DFT results

| Formula | Space group | Theory | Remark | Result |
|---|---|---|---|---|
| K<sub>2</sub>NpSnO<sub>6</sub> | Fm-3m | r2SCAN | - | volume of the unit cell 564.4 Å³; number of atoms in the cell 40 |
| γ′-NbCo<sub>3</sub> | - | RPBE | - | volume of the unit cell (Z = 1) 49.28 Å³; volume per atom 12.32 Å³ |
| Ca<sub>3</sub>LaFe<sub>4</sub>C<sub>4</sub> | I4mm | HISS | - | volume of the unit cell 392.8 Å³; number of atoms in the cell 24 |
| MgZn2Te3 | I-4m2 | PBEsol | - | volume of the unit cell 356.3 Å³; number of atoms in the cell 12; volume per atom 29.70 Å³ |
| Ta3NbC4 | P4/mmm | PBEsol | - | volume of the unit cell 87.79 Å³; number of formula units Z 1 |
| Ca<sub>2</sub>Cu<sub>3</sub>O<sub>5</sub> | Cmmm | r2SCAN+U | - | volume of the unit cell (20 atoms) 235.6 Å³ |
| SrBiS2F | P4/nmm | optB88-vdW | - | volume of the unit cell 233.6 Å³; number of formula units Z 2 |
| PuGa | I4/mmm | SevenNet-0 (machine-learned potential) | doubtful | volume of the unit cell 362.5 Å³; number of atoms in the cell 16 |
| Zr<sub>3</sub>Pt<sub>2</sub>AuAl<sub>3</sub> | P-62m | r2SCAN | - | volume of the unit cell (Z = 1) 162.4 Å³ |
| CsO<sub>3</sub>Br | R3m | PBEsol | - | volume of the unit cell (hexagonal axes) 296.0 Å³; number of atoms in the cell 15 |
| TiRu<sub>2</sub>Al<sub>2</sub> | I4/mmm | r2SCAN | - | volume of the unit cell 140.0 Å³; number of atoms in the cell 10 |
| RbAg2AuS2 | C2/m | HSE12 | - | volume of the unit cell (Z = 2) 371.6 Å³ |
| Ba<sub>3</sub>LaV<sub>3</sub>O<sub>12</sub> | Cm | r2SCAN | - | volume of the unit cell 1181 Å³; number of atoms in the cell 76 |
| thulium monophosphide (TmP) | Fm-3m | r2SCAN | - | volume of the unit cell 176.9 Å³; number of atoms in the cell 8; volume per atom 22.11 Å³ |
| ScCo<sub>47</sub>Ga<sub>16</sub> | Fmm2 | r2SCAN | - | volume of the unit cell 2975 Å³; number of formula units Z 4 |
| Ac<sub>2</sub>TlSb<sub>4</sub> | P-4m2 | r2SCAN+rVV10 | - | volume of the unit cell (7 atoms) 234.1 Å³ |
| MnNi<sub>5</sub>Fe<sub>2</sub> | I4/mmm | MACE-MPA-0 (machine-learned potential) | - | volume of the unit cell (16 atoms) 183.8 Å³ |
| Cs2Na2Cd2Te3Se | C2 | r2SCAN | - | volume of the unit cell 710.8 Å³; number of formula units Z 2 |
| antifluorite dipotassium monoxide | - | MACE-MPA-0 (machine-learned potential) | - | volume of the unit cell 276.1 Å³; number of atoms in the cell 12; volume per atom 23.01 Å³ |
| InAl<sub>5</sub>N<sub>6</sub> | P3m1 | TPSS | - | volume of the unit cell (Z = 1) 136.3 Å³ |
| HfPd<sub>2</sub>Cu | P4/mmm | r2SCAN | - | volume of the unit cell 61.64 Å³; number of formula units Z 1 |
| Ag2SiSe3 | C2/c | HSE06 | - | volume of the unit cell (Z = 4) 611.3 Å³; volume per atom 25.47 Å³ |
| BaLi<sub>5</sub> | P6/mmm | LDA | - | volume of the unit cell 159.8 Å³; number of atoms in the cell 6; volume per atom 26.64 Å³ |
| Sn<sub>2</sub>Sb<sub>2</sub>Se<sub>5</sub> | Cm | PET-MAD-S 1.6 (machine-learned potential) | - | volume of the unit cell (Z = 2) 523.8 Å³; volume per atom 29.10 Å³ |
| NiAg2Zn3 | P4/mmm | BEEF-vdW | - | volume of the unit cell 91.78 Å³; number of atoms in the cell 6 |
| AgZn<sub>2</sub> | P6<sub>3</sub>/mmc | PET-OMat-S (machine-learned potential) | - | volume of the unit cell (Z = 4) 188.2 Å³ |
| Sr<sub>2</sub>MgPaS<sub>5</sub> | Cmc2<sub>1</sub> | r2SCAN | - | volume of the unit cell 893.5 Å³; number of formula units Z 4; volume per atom 24.82 Å³ |
| VOF3 | Pnc2 | PBE+D3(BJ) | - | volume of the unit cell 276.1 Å³; number of atoms in the cell 20 |
| Cd8S3Se5 | P2/m | PET-OMAD-S (machine-learned potential) | - | volume of the unit cell 342.1 Å³; number of atoms in the cell 16 |
| BaHfS3 | C2/m | r2SCAN+SOC | - | volume of the unit cell (20 atoms) 515.5 Å³ |
| Ba<sub>5</sub>GaSi<sub>2</sub> | I4/mcm | r2SCAN | - | volume of the unit cell (Z = 4) 1257 Å³ |
| Zr<sub>2</sub>MoGe<sub>2</sub> | P4/mbm | HSE06 | - | volume of the unit cell 176.6 Å³; number of formula units Z 2 |